DFT results

Formula  Symmetry  Case  Functional  Remark  Formation energy with the Fermi level at midgap [eV]
strontium yttrium oxide  Fd-3m, cubic  fluorine incorporated on the oxygen sublattice, growth conditions most conducive to defect formation  r2SCAN with HSE06 band edges  further charges may be stable  -0.97
indium formate  P6_3, hexagonal  oxygen-site vacancy, Wyckoff 6c, x = 0.15, y = 0.54, z = 0.93, at equilibrium with the competing phases the host would decompose into  r2SCAN+rVV10 with HSE06 band edges  further charges may be stable  2.28
antimonselite (antimony selenide)  -  carbon incorporated on the antimony sublattice, Wyckoff 4c, x = 0.36, y = 0.25, z = 0.96, in the chemical potential limit that most favors the defect  r2SCAN+rVV10 with HSE06 band edges  -  2.97
magnesium boron nitride  P4/mmm, tetragonal  hydrogen interstitial defect, growth conditions most conducive to defect formation  r2SCAN with HSE06 band edges  further charges may be stable  0.41
AgAlO2  Pna21  N on O's site, site 4a at 0.12 0.17 0.44, in equilibrium with the phases into which the crystal would decompose  r2SCAN with HSE06 band edges  -  5.18
AgSnO(AsO4)  C2/c, monoclinic  oxygen-site vacancy, at (0.1, 0.21, 0.62), Wyckoff 8f, μi from equilibrium with the crystal's decomposition phases  r2SCAN with HSE06 band edges  further charges may be stable  1.45
antifluorite K2PtCl6  Fm-3m  Sr on K's site, in equilibrium with the phases into which the crystal would decompose  r2SCAN+rVV10 with HSE06 band edges  further charges may be stable  0.11
Sc2In4O9  P-3c1  Sc on In's site, site 4d at 1/3 2/3 0.31, in the growth that favours it most  r2SCAN with HSE06 band edges  -  -0.06
orthorhombic La2TiO5  -  lanthanum interstitial, growth conditions most conducive to defect formation  r2SCAN with HSE06 band edges  further charges may be stable  -1.41
Ag2MgSiSe3S  Cm  Se on S's site, in the growth that favours it most  r2SCAN with HSE06 band edges  Its formation energy is below zero at every Fermi level, so either the crystal takes up this defect in bulk, or a competing phase that would limit it isn't listed  -0.13
CuGa3As2Se2  P-4m2, tetragonal  nitrogen incorporated on the selenium sublattice, growth conditions most conducive to defect formation  r2SCAN with HSE06 band edges  -  2.30
thorium nitride bromide  P4/nmm, tetragonal  thorium-site vacancy, growth conditions most conducive to defect formation  r2SCAN+rVV10 with HSE06 band edges  -  5.75